Calculated properties

Within PBE0, the (Cu_{i} + In_{Hf}) complex in monoclinic hafnia (space group #14) (remark: the host may rearrange around In_Hf–Cu_i(-2)) is found to have an ε(0/2−) − E_v of 5.40 eV.
Within r2SCAN+rVV10, triclinic thallium mercury aluminum chloride (TlHg2AlCl4) (space group #1) is found to have an energy above the convex hull of 74 meV atom⁻¹, an E_coh per atom of 2.81 eV atom⁻¹, a density of 5.66 g/cc and an energy of formation including the spin-orbit interaction of -1.166 eV atom⁻¹.
vacancy-ordered double perovskite Cs2TeBr6 (space group Fm-3m) (+1.5% uniaxial strain along [001]) was studied in PBEsol, where its CBM effective mass equals 0.40 m_0.
Within r2SCAN+U, Sr2PdPuO6 (space group R-3) is found to have a magnetic moment on the palladium atom of 0.10 Bohr magnetons and a magnetic moment on the plutonium atom of 3.43 Bohr magnetons.
Within r2SCAN+rVV10, monoclinic PbCs2PoSe (space group #11) is found to have an energy above the convex hull of 12 meV atom⁻¹, an E_coh per atom of 2.92 eV atom⁻¹, a density of 5.14 g/cc and an energy of formation including the spin-orbit interaction of -0.918 eV atom⁻¹.
Within r2SCAN+U, Ca2VO4 (space group Pbam) is found to have a formation energy from the elements of -3.02 eV atom⁻¹.
Within r2SCAN+U, monoclinic sodium thallium nickel oxide (Na3Tl2NiO6) (space group #12) is found to have a zz component of the Tl electric-field-gradient tensor in its principal axis system of 13.6 ×10²¹ V/m², a η_Q(Tl) of 0.81, a zz component of the Ni electric-field-gradient tensor in its principal axis system of 5.03 ×10²¹ V/m², a η_Q(Ni) of 0.03, a modulus of the nickel nuclear quadrupole coupling e²Qq/h of 19.7 MHz and a Ni NQR frequency ν_NQR (highest line) of 9.86 MHz.
monoclinic SrH4O2BrCl (space group #8) was studied in HSEsol (remark: doubtful: the cell and its end members may not have kept one structure), where its excess enthalpy over a mechanical mixture of C2/m SrH4O2Br2 and C2/m SrH4O2Cl2 equals 1.073 meV atom⁻¹.
Within r2SCAN, monoclinic HfPd5Pt6 intermetallic (space group #10) is found to have an atomic volume of 15.4 Å3/atom.
monoclinic nickel palladium silver oxide (NiPdAg2O4) (space group #10) (+2% biaxial strain parallel to (001), zero out-of-plane strain) was studied in HSE06, where its theoretical minimum direct band gap equals 1.589 eV.
monoclinic Mg5In5Sn2 intermetallic (space group #12) was studied in r2SCAN, where its zz component of the Sn electric-field-gradient tensor in its principal axis system equals 10.3 ×10²¹ V/m² and its η_Q(Sn) equals 0.46.
Within r2SCAN, hexagonal RhZn3 intermetallic (space group #194) is found to have a ratio of absorption cross-section to particle volume for a small sphere suspended in water at wavelengths of 400 to 700 nm of 25 μm²/μm³ and a ratio of absorption cross-section to particle volume for a small sphere suspended in water at wavelengths of 700 to 1350 nm of 5.1 μm²/μm³.
hexagonal Hf6SnBi2 intermetallic (space group #189) (uniaxial ε_[0001] = +3%, ε_⊥ = 0) was studied in r2SCAN, where its density of electronic states g(E) within roughly 0.2 eV on either side of the Fermi level equals 0.358 states/eV per atom, its E_strain equals 9.576 meV atom⁻¹ and its uniaxial normal stress (compression negative) equals 4.429 GPa.
rhombohedral Cd5SeS4 (space group #160) was studied in r2SCAN+SOC, where its thermoelectric power of the undoped crystal at 600 K equals -693 μV/K and its thermoelectric power of the undoped crystal at 900 K equals -498 μV/K.
Within r2SCAN+rVV10 shifted to the HSE06 gap, triclinic thallium tantalum selenide (Tl4Ta2Se11) (space group #2) is found to have a theoretical offset of the absorption onset above the band gap of 0.09 eV, an optical absorption edge at 10 μm⁻¹ (direct transitions only) of 2.09 eV, an α_dir(589 nm) of 11 per μm and a maximum theoretical PV efficiency for a 0.5-micrometer-thick absorber (direct absorption only) of 26.8 %.
orthorhombic Y2TeS2 (space group #71) was studied in HSE06+D3, where its theoretical band-gap energy equals 2.47 eV.
Within r2SCAN, tetragonal PuIn intermetallic (space group #123) is found to have a real permittivity ε′ at 633 nm of -2.7 and an ε_2 at 633 nm of 23.
the PtS2/SnSe2 vdW heterojunction was studied in r2SCAN+rVV10 with HSE06 band edges, where its CBM of PtS2 relative to SnSe2 equals 0.805 eV.
Within r2SCAN, Pr3Pt2 (space group R-3) is found to have a d_NN(Pr–Pt) of 2.98 angstrom.
Within r2SCAN, orthorhombic YbPdGa intermetallic (space group #62) is found to have a color coordinate L* of 81, a CIE a* of -1, a b* coordinate in CIELAB colour space of 5 and a metric chroma C*_ab of 5.
Within r2SCAN+rVV10 with HSE06 band edges, monoclinic barium tin telluride (Ba5SnTe6) (space group #12) is found to have a p-type Fermi-level pinning energy relative to the valence band maximum of 0.33 eV and a depth of the n-type pinning level below E_C of 0.69 eV.
orthorhombic terbium tungsten boride (TbWB4) (space group #55) was studied in r2SCAN, where its Tb root mean square displacement (1D RMSD) at 0 K equals 0.028 angstrom, its W root mean square displacement (1D RMSD) at 0 K equals 0.024 angstrom and its B root mean square displacement (1D RMSD) at 0 K equals 0.052 angstrom.
trigonal cerium yttrium nitride (CeY2N3) (space group #164) was studied in r2SCAN, where its resistivity–mean free path product along the worst axis equals 42.5 ×10⁻¹⁶ Ω m² and its transport spin polarisation equals -51 %.
Within r2SCAN+U, the (001) surface plane of perovskite VScO3 (2 O termination above O) is found to have an outward relaxation of surface O atoms relative to the slab center of -0.18 angstrom.